Computed values

ordered Ga$_{0.875}$Al$_{0.125}$Te [P3m1] / r²SCAN+D3(BJ) / unit cell volume 488.4 Å³ / number of atoms in the cell 16